{"formula": "hafnium zirconium titanium oxide HfZr2TiO8", "sg": "Pm, #6", "xc": "PBEsol", "conventional cell volume [Å³]": 236.9, "number of atoms in the cell": 12}